DFT results

Q: What does r2SCAN give for Ti0.57Cu0.33B0.1 metallic glass (remark: a learned potential made the glass)?
A: The density of states at the Fermi level is 0.89 per eV per atom and the bare linear-in-T coefficient of the electronic specific heat is 2.5 ×10⁻⁴ k_B/K per atom.